| crystal | space group | system | theory | result |
|---|---|---|---|---|
| Ge3Si | R3m | (0001)-plane biaxial strain: +2% | LDA | strain-induced change in total energy 9.490 meV/atom; ⟨σ_∥⟩ (tension positive) 3.330 GPa |
| Al2Ga2N3P | Cmm2 | (001)-plane biaxial strain: +0.5% | MS0 | strain-induced change in total energy 0.466 meV/atom; ⟨σ_∥⟩ (tension positive) 1.252 GPa |
| AlAs3Ga3P | Pmm2 | uniaxial strain ∥ [100]: +1.5% | PBEsol+D3(BJ) | strain-induced change in total energy 1.739 meV/atom; uniaxial stress (+ tensile, − compressive) 1.703 GPa |
| FePd7 | Fm-3m | (110)-plane biaxial strain: +0.75% | LDA | strain-induced change in total energy 1.664 meV/atom; ⟨σ_∥⟩ (tension positive) 2.533 GPa |
| Mg4SeTe3 | I-42m | +1.6% biaxial strain parallel to (001), zero out-of-plane strain | PBEsol | strain-induced change in total energy 3.955 meV/atom; ⟨σ_∥⟩ (tension positive) 1.249 GPa |
| BGaP2 | P3m1 | (11-20)-plane biaxial strain: +1.6% | LDA | strain-induced change in total energy 6.625 meV/atom; ⟨σ_∥⟩ (tension positive) 4.326 GPa |
| GeSiSn2 | P-4m2 | (001)-plane biaxial strain: -1.5% | revTPSS | strain-induced change in total energy 3.749 meV/atom; ⟨σ_∥⟩ (tension positive) -1.468 GPa |
| PbS5Sn4 | R-3m | +2.4% [0001] uniaxial strain, lateral dimensions fixed | PET-OMat-S (machine-learned potential) | strain-induced change in total energy 3.322 meV/atom; uniaxial stress (+ tensile, − compressive) 1.765 GPa |
| wolframite-type magnesium tungstate | P2/c | [100], [010] shear strain component = +1.12% | PBEsol | strain-induced change in total energy 0.189 meV/atom; shearing stress (τ) 0.497 GPa |
| AlGa4InO12Sc2 | C2 | uniaxial strain ∥ [100]: -1% | PET-OMat-S (machine-learned potential) | strain-induced change in total energy 0.584 meV/atom; uniaxial stress (+ tensile, − compressive) -1.598 GPa |
| In3Pd2Y3 | P-62m | (0001)-plane biaxial strain: -1.6% | PET-MAD-S 1.6 (machine-learned potential) | strain-induced change in total energy 3.585 meV/atom; ⟨σ_∥⟩ (tension positive) -1.464 GPa |
| K2NaO9Ta3 | P-3m1 | (0001)-plane biaxial strain: -2.4% | r2SCAN | strain-induced change in total energy 17.67 meV/atom; ⟨σ_∥⟩ (tension positive) -9.244 GPa |